Calculated properties

Rb3Ag3Sb2 [R-3m] by r2SCAN → hole eff. mass (directional harmonic avg.) 0.697 m_0
BaCa2Pt [Cmcm] by r2SCAN → G-modulus 11.6 GPa, Young's modulus E 29.6 GPa, Poisson's ratio (μ) 0.28, ρ_calc 4.84 g/cm³, B 20.3 GPa, universal anisotropy index (5G_V/GR + KV/KR − 6) 0.71
CuZnW2O8 [P1] by r2SCAN → electron effective mass for density of states calculations 15 m_0, NC (300 K) 1.4e+21 cm^-3, ΔE to next CB (same spin) 1.51 eV, effective hole mass 11 m_0, DOS effective mass m*_DOS (holes) 7.4 m_0, effective DOS Nv (T = 300 K) 5.1e+20 cm^-3
Co2Pt3Cu [P4/mmm], (101) surface plane, 10.4 Å slab by HSE06 → WF 4.59 eV
cubic ZrN, (110) surface plane, ZrN-terminated, with ZrN beneath by r2SCAN → direction-averaged surface stress (tensile positive) 1.3 N/m
Ta14WSn [Cmmm] by r2SCAN → shortest Ta–Ta distance 2.80 Å, shortest Ta–W bond length 2.81 Å, shortest Ta–Sn bond length 2.87 Å
SiBCP [P3m1], carriers: electrons by full matrix elements in PBEsol, on HSE06's bands → full-matrix-element electron mobility 1400 cm2/V·s
InGe3N5 [Cc] by r2SCAN → calculated direct gap Eg^dir 1.71 eV
Ni8Pt2Cu [C2/m] by r2SCAN → Ni-projected spin moment magnitude from a calculation with spin-orbit coupling 0.80 Bohr magnetons, Pt-projected spin moment magnitude from a calculation with spin-orbit coupling 0.31 Bohr magnetons, net spin magnetisation including spin-orbit coupling 6.46 μB per formula unit
δ-Sb2Te, +3% isotropic strain within the (0001) plane by LDA → DOS near EF (about ±0.2 eV) 0.057 states/eV per atom, elastic strain energy 13.78 meV per atom, mean in-plane stress (negative in compression) 2.317 GPa
HfNi5Ge [P4/mmm] by r2SCAN → Hf 5d partial density of states at the Fermi level per eV per Hf atom 0.074, Ni 3d partial density of states at the Fermi level per eV per Ni atom 0.19, Ge 4s partial density of states at the Fermi level per eV per Ge atom 0.036, Ge 4p partial density of states at the Fermi level per eV per Ge atom 0.27
ThN(100)/monoclinic Al2O3(100) by r²SCAN+rVV10 (remark: this method failed a lab check: work of separation) → work of separation 0.86 J m-2